Computed values

DFT (r2SCAN) gives a disordered solid solution of (Ti₀.₇₅Zr₀.₂₅)₂InN (P6₃/mmc) an average titanium–nitrogen nearest-neighbour (NN) separation of 2.11 Å and an average zirconium–nitrogen nearest-neighbour (NN) separation of 2.23 Å.
DFT (r2SCAN) gives In₅AlP₃Sb₃ (P3m1) an average volume per atom of 29.3 A^3/atom.
DFT (r2SCAN) predicts that the strontium cobalt arsenide SrCo₄As₁₂ (Im3̄) has a closest Co–As contact distance of 2.38 Å and a closest Sr–As contact distance of 3.16 Å.
DFT (r2SCAN) predicts that ordered Ba₀.₅Sr₀.₅Pt₂ (F4̄3m) has a zz component of the Ba electric-field-gradient tensor in its principal axis system of 0.00 ×10²¹ V/m² and a zz component of the Sr electric-field-gradient tensor in its principal axis system of 0.00 ×10²¹ V/m².
DFT (r2SCAN) predicts that the potassium molybdenum oxide KMo₂O₄ (C2/c) has a net magnetization of 0.00 μB/atom.
DFT (r2SCAN) gives the La-Y-Al compound LaY₂Al (P4/mmm) a zz component of the Al electric-field-gradient tensor in its principal axis system of -1.53 ×10²¹ V/m², a η of the EFG at Al of 0.00, a size of the Al NMR quadrupolar coupling CQ of 5.42 MHz and a maximum aluminum nuclear quadrupole resonance (NQR) frequency of 1.63 MHz.
hybrid DFT (HSE06) predicts that interstitial H next to interstitial O in HfO2 (Pca21) has a binding energy Eb for Hᵢ (q = +1) + Oᵢ (q = 0) ⇌ (Hᵢ–Oᵢ) (q = +1) (positive if bound) of 0.07 eV, a binding energy Eb for Hᵢ (q = +1) + Oᵢ (q = -2) ⇌ (Hᵢ–Oᵢ) (q = -1) (positive if bound) of 0.83 eV and a binding energy Eb for Hᵢ (q = -1) + Oᵢ (q = -2) ⇌ (Hᵢ–Oᵢ) (q = -3) (positive if bound) of 0.38 eV.
r²SCAN+U gives MoO(PO₄) (Pnma) a compression modulus of 63 GPa.
DFT (r2SCAN) predicts that Ca3YPd4 (P4/mmm) has a G of 28.1 GPa, a modulus of elasticity in tension of 73.6 GPa, a Poisson ratio of 0.31, a ρ_calc of 6.10 g/cc, a modulus of hydrostatic compression of 64.8 GPa and a universal anisotropy index A^U of 0.02.
DFT (r2SCAN) predicts that the (100) surface of Ca4Ni2Zn3 (C2/m) (ending in Ca over Zn) has a displacement of surface calcium atoms away from the middle of the slab of -0.32 Å.
DFT (r2SCAN) gives the Cr-Fe-Ir compound Cr₂FeIr₆ (Fmmm) a ρ × λ (worst axis) of 16.0 ×10⁻¹⁶ Ω m².
DFT (r2SCAN) gives the Dy-Ag-Sn compound DyAgSn (P6₃mc) an average phonon frequency of the Dy atoms of 96 cm⁻¹, an average phonon frequency of the Ag atoms of 104 cm⁻¹ and an average phonon frequency of the Sn atoms of 125 cm⁻¹.
DFT (r2SCAN) gives the potassium gallium aluminum oxide K₂GaAlO₄ (P2/m) a lowest Γ-point phonon frequency excluding acoustic modes (imaginary reported as negative) of 131.1 cm⁻¹.
r²SCAN+rVV10 gives the barium indium bromide BaIn₂Br₆ (R3) a DOS-weighted average of E − E_VBM over occupied Br 4p states of -2.11 eV.
DFT (r2SCAN) predicts that Na5WO4N (Cmc21) has a G of 38.0 GPa, a modulus of elasticity in tension of 95.1 GPa, a Poisson ratio of 0.25, a ρ_calc of 4.20 g/cc, a modulus of hydrostatic compression of 63.9 GPa and a universal anisotropy index A^U of 0.28.
DFT (r2SCAN) predicts that NbIr2Cu (I4/mmm) has an unscreened intraband plasma energy of 5.72 eV, a lowest principal unscreened plasma frequency of 5.03 eV, a ħω of the lowest plasmon of 14.55 eV, an absorptance averaged over the solar spectrum in the opaque limit of 39 %, a daylight transmittance of a 10 nm film of 20 % and a bandwidth of hyperbolic dispersion of 0.00 eV.